* B2Cl3I3 (Pm, no. 6), at 4.5 GPa: HSE06+D3 longest distance from Cl to its first shell of neighbours 1.728 Å, change in volume -32.08 %